SCAN gives ordered Ge₀.₂₅Si₀.₇₅ (No. 122) a hole effective mass m_h* harmonically averaged over directions of 0.199 mₑ.
the study of adsorption in HSE06+D4 (starting from r²SCAN+rVV10's structures) predicts that a (31-2)-oriented surface of SbSe₂ (No. 12) has an adsorption energy E_ads of CO calculated using HSE06 with the D4 dispersion correction of -0.24 eV.
r2SCAN predicts that IrPtBe₄ (No. 180) has a net magnetic moment μ of 0.00 Bohr magnetons per atom.
r2SCAN gives LiSr₂ReN₄ (No. 11) an ε(0) of 13.1.
r²SCAN+rVV10 gives FrK₃I₄ (No. 13) an E_hull of 30 meV atom⁻¹, a theoretical density of 3.72 g/cm3 and a formation energy with SOC of -1.663 eV/atom.
r2SCAN predicts that ThCo₂As₂ (No. 129) has a ρλ product along the least favorable axis of 140 ×10⁻¹⁶ Ω m².
HSE06 with spin–orbit coupling gives LiMoS₂ (No. 2) an intrinsic Seebeck coefficient at 900 K with DOS scattering of -627 μV/K.
r²SCAN+rVV10 gives MnSi₈As₇S₈ (No. 1) a formation energy of -0.30 eV/atom.
r2SCAN gives K₃PO₃S (No. 161) an electron band mass of 0.47 mₑ.
PET-OMat-S (machine-learned potential) predicts that InAlPSb (No. 115) has a cell volume per atom of 28.0 A^3/atom.
r2SCAN gives Ti2CuGa (P4/mmm) a ρλ product along the least favorable axis of 22.4 ×10⁻¹⁶ Ω m².
r2SCAN gives SrO (strontia) (No. 205) a theoretical density of 4.37 g/cm3, a formation energy with respect to competing phases of 285 meV atom⁻¹ and a cohesive energy (E_coh) of 5.01 eV/atom. When SrO (Fm-3m) is measured, the cohesive energy is 240 kcal/mol. When SrO (rock-salt, Fm-3m) is measured, the density is 5.1 g/cm³.
LDA predicts that RhAlI6 (C2) (remark: without LO-TO splitting) has a top zone-centre optical mode of 272 cm-1.
HSE06 predicts that Ca₂AgWO₆ (No. 1) has a maximum absolute site-projected moment within Ag spheres of 0.47 μB and a maximum absolute site-projected moment within O spheres of 0.18 μB.
r²SCAN+U predicts that Cs₃PuO₄(OH)₂·H₂O (No. 14) has a VBM offset between the two spin channels of 0.24 eV and an onset of opposite-spin states above the bottom of the conduction band of 0.09 eV.
r2SCAN gives CaNi₂Zn₂ (No. 139) a 400–700 nm absorption cross section per volume of a sphere in water in the small-particle limit of 23 μm²/μm³ and a 700–1350 nm absorption cross section per volume of a sphere in water in the small-particle limit of 4.3 μm²/μm³.